First-principles data

At the PBEsol level, B1 barium telluride (remark: without LO-TO splitting) shows a highest phonon wavenumber at q = 0 (without LO–TO splitting) of 95 cm-1. At the vdW-DF-C09 level, a Si_Al center (site 2 of 2) in ordered In0.5Ga0.5AlO3 (No. 146) (1/8 substitution) (remark: doubtful: it includes the strain energy of another functional's geometry) shows a substitution energy E_sub of 2.84 eV. At the PBE+D3(BJ) level, an isolated sheet of SbP (antimony phosphide) (No. 39) (2L) shows an energy of cleavage of 0.76 J m⁻². According to r2SCAN+rVV10, RbSbTe2 (No. 227) has a min. optical phonon freq. of -40 cm-1 and a max. Gamma-point phonon frequency (incl. LO/TO splitting) of 146 cm-1. At the PBEsol level, ScYGaN3 (P3m1) shows a V/N of 11.6 Å^3/atom. At the r2SCAN+rVV10 level, SrAu4Zn (Cmmm) (wavelength: 827, thickness: 10) shows a minimum plasma frequency over polarization directions of 5.06 eV, a spectral reflectance at 827 nm of 82 %, a localized surface plasmon resonance quality factor −ε1/ε2 at 827 nm of 1.85, a L* of 88, a CIELAB red–green component of -1 and a b* of 15. At the PBEsol level, the (10-10) surface of delafossite CuInO2 (R-3m) (4.8 Å film) shows a surface energy γ of 1.45 J m⁻². At the LDA (VWN) level, an isolated sheet of ordered MoSe0.5Te1.5 (uniaxial strain of +1% in the sheet plane, transverse to the shortest primitive vector) shows a computed Eg of 1.21 eV. At the r2SCAN level, Pt4Mn4B (No. 123) (remark: the magnetic order is undecided) shows a magnetic moment of 0.00 μ_B/atom. At the r2SCAN linear response, Monte Carlo level, MnK2Cl5 (No. 123) (transition: Néel) shows a Néel temperature from linear-response theory of 96 K. At the r2SCAN, with polar phonons by Feynman's polaron level, Mg3TeO6 (magnesium orthotellurate) (No. 146) shows an electron large-polaron effective mass of 0.664 m_0. According to HSE06, CaGeTe2 (No. 227) has a computed Eg of 2.29 eV. According to a switching path (energies and Berry phases in r2SCAN+rVV10), CuLi2Br2Cl (No. 36) has an ideal switching field of 19.3 MV/cm. At the r2SCAN level, Cm2Ti2O7 (Fd-3m) shows a V/N of 12.4 Å^3/atom. At the r2SCAN level, PtK2I2F2 (No. 71) shows a ΔHf of -1.65 eV/atom. At the PBE level, LaAsTe (P4/nmm) shows a mass per unit volume of 6.60 g/cm^3, a ΔE vs. competing phases of 74 meV per atom, an E_coh of 4.44 eV/atom and an electronic DOS g(EF) of 0.35 per eV per atom.